At the r2SCAN+D3(BJ) level, SbSe2 (P-3m1) shows a unit cell volume (3 atoms) of 79.01 Å³.
At the r2SCAN level, CaGeF6 (R-3) shows a unit cell volume (hexagonal axes) of 343.7 Å³ and a number of formula units Z of 3.
According to PBEsol, Bi2Sn6AuNi (P2) has a unit cell volume of 245.5 Å³ and a number of atoms in the cell of 10.
According to r2SCAN, W3Ni2MgBa6O18 (I4/mmm) has a unit cell volume of 792.6 Å³ and a number of formula units Z of 2.
At the PBEsol level, cubic Rh2CuO4 shows a unit cell volume (56 atoms) of 609.6 Å³ and a volume per atom of 10.89 Å³.
At the PBE level, HgCdTe2 (P3m1) shows a unit cell volume of 146.5 Å³, a number of formula units Z of 1 and a volume per atom of 36.62 Å³.
At the MACE-MPA-0 (machine-learned potential) level, cubic rubidium hexaiodopalladate shows a unit cell volume (Z = 4) of 1480 Å³.
At the SevenNet-0+D3(BJ) (machine-learned potential) level, antimony tribromide (C2/m) shows a unit cell volume of 531.0 Å³ and a number of formula units Z of 4.
At the PET-OMat-S (machine-learned potential) level, In3TiC3 (P6_3/mmc) shows a unit cell volume (14 atoms) of 217.6 Å³ and a volume per atom of 15.54 Å³.
At the r2SCAN level, Th2As2Se (P-3m1) shows a unit cell volume (5 atoms) of 138.3 Å³.
At the r2SCAN level, Cs2Nb4O11 (Imma) shows a unit cell volume of 2288 Å³ and a number of atoms in the cell of 136.
According to r2SCAN, Ni5Rh4 (I4/mmm) has a unit cell volume of 220.0 Å³, a number of formula units Z of 2 and a volume per atom of 12.22 Å³.
According to r2SCAN, Ti3C2Ge (P6_3/mmc) has a unit cell volume of 147.3 Å³ and a number of atoms in the cell of 12.
At the SCAN+rVV10 level, Sn2PtS3Se3 (P3m1) shows a unit cell volume (Z = 1) of 207.5 Å³.
At the PET-OMat-S (machine-learned potential) level, Ta2Ni (I4/mmm) shows a unit cell volume (Z = 2) of 94.16 Å³ and a volume per atom of 15.69 Å³.
At the PET-OMat-S (machine-learned potential) level, FeMn5 (Cmmm) shows a unit cell volume (Z = 2) of 135.4 Å³.
At the SevenNet-l3i5 (machine-learned potential) level, AsP (R3m) shows a unit cell volume (hexagonal axes, Z = 3) of 117.2 Å³.
At the PBEsol level, MoV2 (I4/mmm) shows a unit cell volume of 81.84 Å³ and a number of atoms in the cell of 6.
According to MACE-MPA-0 (machine-learned potential), SrPbLa2CoTe2O12 (R3) has a unit cell volume (hexagonal axes) of 779.6 Å³, a number of atoms in the cell of 57 and a volume per atom of 13.68 Å³.
According to r2SCAN, SrAu2In5 (C2/m) has a unit cell volume (16 atoms) of 397.6 Å³.
According to r2SCAN+rVV10, Er6MnBi2 (P-62m) has a unit cell volume (9 atoms) of 245.5 Å³ and a volume per atom of 27.28 Å³.
According to PBEsol, SrNa2GeS4 (I-42m) has a unit cell volume (16 atoms) of 377.8 Å³.
At the vdW-DF level, Pd2CaAs2 (I4/mmm) shows a unit cell volume of 208.9 Å³ and a number of atoms in the cell of 10.
At the r2SCAN+rVV10 level, CdTl2Cl4 (Fd-3m) shows a unit cell volume of 1831 Å³ and a number of atoms in the cell of 56.
At the PET-OMat-S (machine-learned potential) level, Sr2AlVO6 (P4/mmm) shows a unit cell volume (Z = 1) of 114.3 Å³.
At the SevenNet-0 (machine-learned potential) level, HgCdMg2Se4 (Pm) shows a unit cell volume of 240.1 Å³ and a number of formula units Z of 1.
According to rev-vdW-DF2, Sn4SSe2Te (Pm) has a unit cell volume of 223.8 Å³, a number of formula units Z of 1 and a volume per atom of 27.98 Å³.
At the r2SCAN level, Al4Pt4Ca3 (I-43m) shows a unit cell volume of 454.3 Å³ and a number of formula units Z of 2.
According to MACE-MPA-0 (machine-learned potential), Co2TiZr2Si3 (Cmc2_1) has a unit cell volume (32 atoms) of 476.9 Å³.
At the r2SCAN level, NbZrCaN3 (P3m1) shows a unit cell volume (6 atoms) of 73.26 Å³.
According to PBEsol, MnZnSn2O6 (R3) has a unit cell volume (hexagonal axes) of 350.2 Å³ and a number of formula units Z of 3.
According to r2SCAN, Rh3Ir (Pm-3m) has a unit cell volume of 55.55 Å³ and a number of atoms in the cell of 4.